SrMg (Pm-3m) by r²SCAN -> plasma frequency 4.65 eV, rms Fermi velocity 5.86 ×10⁵ m/s, resistivity times mean free path 14.7 ×10⁻¹⁶ Ω m²
Hf2MoCd (P4/mmm) by OFR2 -> formation energy -0.12 eV per atom
HfTi3Al3 (P63/m) by r²SCAN -> shear modulus 69.1 GPa, Young's modulus 174 GPa, Poisson ratio 0.26, density 5.64 g/cm³, hydrostatic bulk modulus 120 GPa, universal anisotropy index 0.02
GdHS (P-6m2) by r²SCAN -> mean spins with what they induce (Gd) 7 μB